Calculated properties

r2SCAN + spin-orbit coupling run on Ga4SnS7 (Pc), electrons finished: thermopower S with 1e+18 carriers/cm³ at 300 K = -424 uV/K, thermopower S with 1e+19 carriers/cm³ at 300 K = -232 uV/K, thermopower S with 1e+20 carriers/cm³ at 300 K = -86 uV/K, thermopower S with 1e+21 carriers/cm³ at 300 K = -38 uV/K
PBEsol+SOC run on tetragonal MnCo5Sb (P4/mmm) finished: net magnetic moment μ = 0.0 μB/atom
HSE06 run on monoclinic RbTaO3, substitutional Ti impurity at the Ta site, Wyck. 4h, x/a = 0, y/b = 0.19, z/c = 0.5 finished: (-/2-) CTL above the VBM = 4.66 eV, (-/2-) CTL below the CBM = 0.47 eV
r²SCAN run on cubic CoAl2S4 (Fd-3m) finished: shear elastic modulus = 48.8 GPa, Young's modulus (Y) = 125 GPa, negative ratio of transverse to axial strain = 0.28, volumetric mass density = 3.23 g cm⁻³, K = 93.2 GPa, A^U = 0.85